Simulation summary

Within r2SCAN+U and PBEsol+U, Sr3TiMo2O9 (C2) (remark: signs depend on the cell's orientation) is found to have a piezoelectric matrix element e34 (stress-charge form) of 0.26 C m⁻² and a piezoelectric matrix element e36 (stress-charge form) of -0.16 C m⁻².
Within r2SCAN meta-GGA, wurtzite-derived MgGeN2 (remark: signs depend on the cell's orientation) is found to have a piezoelectric matrix element e15 (stress-charge form) of -0.42 C m⁻², a piezoelectric matrix element e24 (stress-charge form) of -0.31 C m⁻², a piezoelectric matrix element e31 (stress-charge form) of -0.50 C m⁻², a piezoelectric matrix element e32 (stress-charge form) of -0.66 C m⁻² and a piezoelectric matrix element e33 (stress-charge form) of 1.25 C m⁻².
Within r2SCAN+rVV10 and r2SCAN, monoclinic B2S2O9 (C2, #5) (remark: signs depend on the cell's orientation) is found to have a piezoelectric matrix element e34 (stress-charge form) of -0.09 C m⁻² and a piezoelectric matrix element e36 (stress-charge form) of -0.05 C m⁻².
tetragonal Sr3CrSbO7 (I4mm, #107) was studied in r2SCAN+U and HSE06 (remark: signs depend on the cell's orientation), where its piezoelectric matrix element e15 (stress-charge form) equals -0.37 C m⁻², its piezoelectric matrix element e31 (stress-charge form) equals -0.17 C m⁻² and its piezoelectric matrix element e33 (stress-charge form) equals -0.75 C m⁻².
Within r2SCAN+rVV10 and r2SCAN, La3CuSiSe7 (P63) (remark: signs depend on the cell's orientation) is found to have a piezoelectric matrix element e14 (stress-charge form) of -0.04 C m⁻², a piezoelectric matrix element e15 (stress-charge form) of -0.20 C m⁻², a piezoelectric matrix element e31 (stress-charge form) of -0.40 C m⁻² and a piezoelectric matrix element e33 (stress-charge form) of 0.48 C m⁻².
SrCuIrO6 (C2) was studied in r2SCAN and HSE06 (remark: signs depend on the cell's orientation), where its piezoelectric matrix element e14 (stress-charge form) equals -0.07 C m⁻², its piezoelectric matrix element e16 (stress-charge form) equals 0.12 C m⁻², its piezoelectric matrix element e21 (stress-charge form) equals -0.43 C m⁻², its piezoelectric matrix element e22 (stress-charge form) equals 0.05 C m⁻², its piezoelectric matrix element e23 (stress-charge form) equals 0.19 C m⁻² and its piezoelectric matrix element e25 (stress-charge form) equals 0.33 C m⁻².
BaCoF4 (Cc) was studied in PBEsol+U (remark: signs depend on the cell's orientation), where its piezoelectric matrix element e31 (stress-charge form) equals 0.05 C m⁻², its piezoelectric matrix element e32 (stress-charge form) equals 0.12 C m⁻², its piezoelectric matrix element e33 (stress-charge form) equals 0.42 C m⁻² and its piezoelectric matrix element e35 (stress-charge form) equals 0.02 C m⁻².
Within r2SCAN meta-GGA, Pb2ZrTiO6 (P4mm) (remark: signs depend on the cell's orientation) is found to have a piezoelectric matrix element e15 (stress-charge form) of 6.52 C m⁻², a piezoelectric matrix element e31 (stress-charge form) of 0.94 C m⁻² and a piezoelectric matrix element e33 (stress-charge form) of 3.19 C m⁻².
orthorhombic MgCd2S3 (Cmc21, #36) was studied in r2SCAN meta-GGA (remark: signs depend on the cell's orientation), where its piezoelectric matrix element e15 (stress-charge form) equals -0.20 C m⁻², its piezoelectric matrix element e24 (stress-charge form) equals -0.20 C m⁻², its piezoelectric matrix element e31 (stress-charge form) equals -0.24 C m⁻², its piezoelectric matrix element e32 (stress-charge form) equals -0.24 C m⁻² and its piezoelectric matrix element e33 (stress-charge form) equals 0.48 C m⁻².
SrAu2GeS4 (I222) was studied in r2SCAN+rVV10 and r2SCAN (remark: signs depend on the cell's orientation), where its piezoelectric matrix element e14 (stress-charge form) equals 0.33 C m⁻², its piezoelectric matrix element e25 (stress-charge form) equals 0.15 C m⁻² and its piezoelectric matrix element e36 (stress-charge form) equals 0.95 C m⁻².
Within r2SCAN meta-GGA, Cu2HgSiSe2S2 (C2) (remark: signs depend on the cell's orientation) is found to have a piezoelectric matrix element e14 (stress-charge form) of 0.08 C m⁻², a piezoelectric matrix element e16 (stress-charge form) of 0.19 C m⁻², a piezoelectric matrix element e21 (stress-charge form) of 0.45 C m⁻², a piezoelectric matrix element e22 (stress-charge form) of 0.08 C m⁻², a piezoelectric matrix element e23 (stress-charge form) of -0.29 C m⁻² and a piezoelectric matrix element e25 (stress-charge form) of -0.28 C m⁻².
Within r2SCAN meta-GGA, Hf2ON2 (P1) (remark: signs depend on the cell's orientation) is found to have a piezoelectric matrix element e11 (stress-charge form) of 0.23 C m⁻², a piezoelectric matrix element e12 (stress-charge form) of -0.11 C m⁻², a piezoelectric matrix element e13 (stress-charge form) of -0.01 C m⁻², a piezoelectric matrix element e14 (stress-charge form) of 0.02 C m⁻², a piezoelectric matrix element e15 (stress-charge form) of 0.01 C m⁻² and a piezoelectric matrix element e16 (stress-charge form) of 0.08 C m⁻².
Within r2SCAN+U and HSE06, Ba3Fe2Ge4O14 (C2) (remark: signs depend on the cell's orientation) is found to have a piezoelectric matrix element e14 (stress-charge form) of -0.03 C m⁻², a piezoelectric matrix element e16 (stress-charge form) of -0.22 C m⁻², a piezoelectric matrix element e21 (stress-charge form) of -0.45 C m⁻², a piezoelectric matrix element e22 (stress-charge form) of 1.10 C m⁻², a piezoelectric matrix element e23 (stress-charge form) of -0.15 C m⁻² and a piezoelectric matrix element e25 (stress-charge form) of 0.35 C m⁻².
triclinic ZnAl2Se3S (P1, #1) was studied in r2SCAN meta-GGA (remark: signs depend on the cell's orientation), where its piezoelectric matrix element e31 (stress-charge form) equals 0.00 C m⁻², its piezoelectric matrix element e32 (stress-charge form) equals -0.01 C m⁻², its piezoelectric matrix element e33 (stress-charge form) equals 0.00 C m⁻², its piezoelectric matrix element e34 (stress-charge form) equals 0.01 C m⁻², its piezoelectric matrix element e35 (stress-charge form) equals -0.01 C m⁻² and its piezoelectric matrix element e36 (stress-charge form) equals -0.11 C m⁻².
Within r2SCAN meta-GGA, orthorhombic LiCdPO4 (Pna21, #33) (remark: signs depend on the cell's orientation) is found to have a piezoelectric matrix element e15 (stress-charge form) of -0.02 C m⁻², a piezoelectric matrix element e24 (stress-charge form) of -0.17 C m⁻², a piezoelectric matrix element e31 (stress-charge form) of -0.11 C m⁻², a piezoelectric matrix element e32 (stress-charge form) of -0.98 C m⁻² and a piezoelectric matrix element e33 (stress-charge form) of -0.30 C m⁻².
Within r2SCAN+U and HSE06, triclinic Zn2MnTaO6 (P1, #1) (remark: signs depend on the cell's orientation) is found to have a piezoelectric matrix element e11 (stress-charge form) of 0.25 C m⁻², a piezoelectric matrix element e12 (stress-charge form) of -0.15 C m⁻², a piezoelectric matrix element e13 (stress-charge form) of -0.27 C m⁻², a piezoelectric matrix element e14 (stress-charge form) of -0.11 C m⁻², a piezoelectric matrix element e15 (stress-charge form) of 0.03 C m⁻² and a piezoelectric matrix element e16 (stress-charge form) of -0.03 C m⁻².